Simulation summary

According to PBEsol, Ga₃Al₂P₅ (space group R3m, No. 160) has a lowest optical-branch frequency at the BZ center (negative for an imaginary mode) of 55.82 cm^-1, an average lattice thermal conductivity at 300 K of 43.76 W m-1 K-1, a phonon thermal conductivity perpendicular to the c-axis at 300 K of 50.55 W m-1 K-1 and a directionally averaged lattice thermal conductivity at 300 K without isotope scattering of 44.98 W m-1 K-1.
According to SevenNet-0 (machine-learned potential), ZnIn2O2Se2 (space group C2) has a lowest optical-branch frequency at the BZ center (negative for an imaginary mode) of 49.17 cm^-1.
At the HSE06 level, In₃AlAs₃Sb (space group Pmm2, No. 25) (external pressure of 2 GPa) shows a lowest optical-branch frequency at the BZ center (negative for an imaginary mode) of 41.27 cm^-1.
According to HISS, ScRhPtAu (space group Pmmm, No. 47) has a lowest optical-branch frequency at the BZ center (negative for an imaginary mode) of 96.47 cm^-1.
According to r²SCAN, RbMgSb (space group P4/nmm, No. 129) has a lowest optical-branch frequency at the BZ center (negative for an imaginary mode) of 63.47 cm^-1, an average lattice thermal conductivity at 300 K of 3.116 W m-1 K-1, a phonon thermal conductivity perpendicular to the c-axis at 300 K of 3.972 W m-1 K-1, a phonon thermal conductivity along the c-axis at 300 K of 1.404 W m-1 K-1 and a directionally averaged lattice thermal conductivity at 300 K without isotope scattering of 3.184 W m-1 K-1.
At the HSE06 level, YCoZnAl₂ (space group I4mm, No. 107) shows a lowest optical-branch frequency at the BZ center (negative for an imaginary mode) of 96.18 cm^-1.
According to PBEsol, Cu3Ni3Sn2 (space group Fmmm) (-1.5% biaxial strain in the (100) plane) has a lowest optical-branch frequency at the BZ center (negative for an imaginary mode) of 73.61 cm^-1.
According to r²SCAN, LaMnSbO₆ (space group P312, No. 149) (-3% (101̄0) biaxial strain, out-of-plane dimension fixed) has a lowest optical-branch frequency at the BZ center (negative for an imaginary mode) of 110.9 cm^-1.
According to PBEsol, La₂Ge₂Se (space group R3̄m, No. 166) (fixed La₂Ge₂Te cell) has a lowest optical-branch frequency at the BZ center (negative for an imaginary mode) of 76.74 cm^-1.
According to r²SCAN, MgPtIn (space group F4̄3m, No. 216) has a lowest optical-branch frequency at the BZ center (negative for an imaginary mode) of 140.4 cm^-1, a dimensionless electron–phonon coupling λ_el-ph of 0.329 and an electron mean free path at 300 K of 16.83 nm.
According to r²SCAN, KTlBa2Br6 (space group R3) has a lowest optical-branch frequency at the BZ center (negative for an imaginary mode) of 33.42 cm^-1.
At the PBEsol level, Ba₂SrZnS₄ (space group P2/m, No. 10) shows a lowest optical-branch frequency at the BZ center (negative for an imaginary mode) of -93.32 cm^-1, a mean clamped-ion dielectric constant of 6.197 and a long-wavelength refractive index n_∞ averaged over polarisation directions of 2.490.
At the MEAM (force field) level, Ti₃Pd₅ (space group P4/mmm, No. 123) ((001) plane strained biaxially by -1.5%) shows a lowest optical-branch frequency at the BZ center (negative for an imaginary mode) of 80.74 cm^-1.
According to r²SCAN, CoPt₈ (space group I4/mmm, No. 139) (external pressure of 10 GPa) has a lowest optical-branch frequency at the BZ center (negative for an imaginary mode) of 100.8 cm^-1.
According to PBEsol, Y₂WMo (space group P4mm, No. 99) has a lowest optical-branch frequency at the BZ center (negative for an imaginary mode) of 75.92 cm^-1, a basal-plane resistivity due to electron-phonon scattering at 300 K of 25.41 μΩ-cm, an e-ph resistivity at 300 K (I ∥ c) of 45.18 μΩ-cm, a dimensionless electron–phonon coupling λ_el-ph of 0.448 and an electron mean free path at 300 K of 4.392 nm.
At the HSE06 level, TiRhCuGa (space group F4̄3m, No. 216) (+2.4% (111) biaxial strain, out-of-plane dimension fixed) shows a lowest optical-branch frequency at the BZ center (negative for an imaginary mode) of 73.41 cm^-1.
At the r²SCAN level, Ni₄AlGe₃ (space group Im3̄m, No. 229) shows a lowest optical-branch frequency at the BZ center (negative for an imaginary mode) of 19.66 cm^-1.
At the r²SCAN level, BaYZn₄ (space group Immm, No. 71) (fixed CaYZn₄ cell) shows a lowest optical-branch frequency at the BZ center (negative for an imaginary mode) of -62.79 cm^-1.
According to LDA, LiPd₂Sn (space group Fm3̄m, No. 225) has a lowest optical-branch frequency at the BZ center (negative for an imaginary mode) of 122.7 cm^-1.
According to PBEsol, lanthanum lutetium oxide (space group P3m1, No. 156) (under uniaxial strain of +1.5% in the [112̄0] direction) has a lowest optical-branch frequency at the BZ center (negative for an imaginary mode) of 99.00 cm^-1, a mean clamped-ion dielectric constant of 4.776 and a long-wavelength refractive index n_∞ averaged over polarisation directions of 2.185.
At the r²SCAN level, BaCaN4 (space group C2) (-3% biaxial strain in the (001) plane, other dimensions held) shows a lowest optical-branch frequency at the BZ center (negative for an imaginary mode) of 133.4 cm^-1.
At the SevenNet-0+D3(BJ) (machine-learned potential) level, Ga₄PAsSb₂ (space group Pmm2, No. 25) shows a lowest optical-branch frequency at the BZ center (negative for an imaginary mode) of 50.14 cm^-1.
At the HSE06 level, AgCuAsO4 (space group I-4) (+1.5% shear strain between [100] and [001]) (remark: doubtful: it relaxed to a cell whose proportions differ from the given one's by over 8%) shows a lowest optical-branch frequency at the BZ center (negative for an imaginary mode) of 65.61 cm^-1.
According to r²SCAN, Cs₂HgCl (space group Cmcm, No. 63) has a lowest optical-branch frequency at the BZ center (negative for an imaginary mode) of 15.10 cm^-1.
At the r²SCAN level, rock-salt indium mononitride (space group Fm3̄m, No. 225) (+3% [110] uniaxial strain, lateral dimensions fixed) shows a lowest optical-branch frequency at the BZ center (negative for an imaginary mode) of 227.2 cm^-1.
At the PET-OMat-S (machine-learned potential) level, IrGaS (space group Pmn21) shows a lowest optical-branch frequency at the BZ center (negative for an imaginary mode) of 96.60 cm^-1, an average lattice thermal conductivity at 300 K of 14.37 W m-1 K-1 and a directionally averaged lattice thermal conductivity at 300 K without isotope scattering of 14.87 W m-1 K-1.
At the BEEF-vdW level, Si₂CSn (space group Fmm2, No. 42) shows a lowest optical-branch frequency at the BZ center (negative for an imaginary mode) of 135.8 cm^-1.
According to PBEsol, NbW₃ (space group Immm, No. 71) (external pressure of 6 GPa) has a lowest optical-branch frequency at the BZ center (negative for an imaginary mode) of 156.7 cm^-1.
According to MACE-MPA-0 (machine-learned potential), Co4HfNbSi4 (space group Cmmm) (+2.4% uniaxial strain along [100], other dimensions held) has a lowest optical-branch frequency at the BZ center (negative for an imaginary mode) of 61.23 cm^-1.
At the HSE06 level, LiSi₂As₃ (space group Imm2, No. 44) shows a lowest optical-branch frequency at the BZ center (negative for an imaginary mode) of 61.96 cm^-1.
At the r²SCAN level, Ga₄AlN₅ (space group I4̄m2, No. 119) shows a lowest optical-branch frequency at the BZ center (negative for an imaginary mode) of 133.2 cm^-1.
At the PBEsol level, Pd₄InGaAl₄ (space group C2/m, No. 12) (external pressure of 3 GPa) shows a lowest optical-branch frequency at the BZ center (negative for an imaginary mode) of 57.29 cm^-1.